| compound | space group | theory | plasma energy ħω_p [eV] | Fermi-surface rms average of vF [×10⁵ m/s] | ρ0λ product [×10⁻¹⁶ Ω m²] | plasma frequency along the direction where it is lowest [eV] | Drude plasma energy (maximum over directions) [eV] | resistivity scaling figure of merit ρλ for the best axis [×10⁻¹⁶ Ω m²] |
|---|---|---|---|---|---|---|---|---|
| BaCu2Ga | No. 59 | r²SCAN | 4.27 | 5.77 | 16.7 | 2.27 | 5.17 | 12.3 |
| LaRu2Al3 | No. 63 | r²SCAN | 3.30 | 3.48 | 17.0 | 3.09 | 3.68 | 14.0 |